Computed values

- R-3m Sb(0001) on Fmmm Rb2P3(111): r²SCAN+rVV10 with HSE06 band edges (remark: this method failed a lab check: a barrier's change between two metals on one substrate) Schottky barrier to the conduction band 1.24 eV, Schottky barrier to the valence band 0.114 eV
- monoclinic ZnAs₂(100) on top of PbFCl-type NdSF(001): r²SCAN+rVV10 W_sep 0.503 J/m², shortest interfacial contact distance 3.25 Å, dipole potential step across the interface -0.556 eV
- HfTaGe in Ima2: MACE-MPA-0 (machine-learned potential) lowest q = 0 optical phonon frequency ν_opt (minus sign if imaginary) 69.28 cm-1
- ZrCd(010) surface in Cmcm, No. 63: DFT (PBEsol) E_surf 0.85 J/m²